DFT results

Task: estimate the rev-vdW-DF2 result for 2H-MoS$_2$.
Answer: volume of the conventional unit cell (6 atoms) 107.5 Å³

Task: estimate the PBEsol result for C$_2$SiTa [P3m1, trigonal].
Answer: volume of the conventional unit cell 97.05 Å³ and number of atoms in the cell 8

Q: What does r2SCAN give for B$_4$Cr$_2$MnMo$_3$ [Amm2, orthorhombic]?
A: The volume of the conventional unit cell (20 atoms) is 204.6 Å³ and the volume per atom is 10.23 Å³.

Q: What does r2SCAN+rVV10 give for AcBi$_3$CsK$_3$S$_8$ [R-3m, rhombohedral]?
A: The volume of the conventional unit cell (hexagonal axes, Z = 3) is 1397 Å³.

Q: What does PBEsol give for K2H2TeO5 [P-1]?
A: The volume of the conventional unit cell is 294.6 Å³, the number of formula units Z is 2 and the volume per atom is 14.73 Å³.

Task: estimate the PBE result for CrMo$_3$N$_4$ [P-6m2, hexagonal] (remark: doubtful).
Answer: volume of the conventional unit cell (Z = 1) 76.86 Å³

Task: estimate the r2SCAN+D3(BJ) result for MoSe$_3$TaTe [P3m1, trigonal].
Answer: volume of the conventional unit cell 134.7 Å³, number of atoms in the cell 6 and volume per atom 22.44 Å³

Q: What does PBEsol give for In$_2$N$_3$Sc [P-3m1, trigonal]?
A: The volume of the conventional unit cell is 72.63 Å³ and the number of formula units Z is 1.

Q: What does HSE06 give for HgO$_7$Sb$_2$Sr [Imma, orthorhombic]?
A: The volume of the conventional unit cell is 573.8 Å³ and the number of formula units Z is 4.

Q: What does r2SCAN+rVV10 give for BiSbSe$_3$ [P2$_1$/m, monoclinic]?
A: The volume of the conventional unit cell is 564.6 Å³ and the number of formula units Z is 4.

Q: What does rev-vdW-DF2 give for Nd$_3$Pr$_2$Se$_6$ [C2/m, monoclinic]?
A: The volume of the conventional unit cell (Z = 2) is 626.3 Å³ and the volume per atom is 28.47 Å³.

Q: What does r2SCAN give for Ag$_3$BiSe$_4$ [P-43m, cubic]?
A: The volume of the conventional unit cell is 226.1 Å³ and the number of atoms in the cell is 8.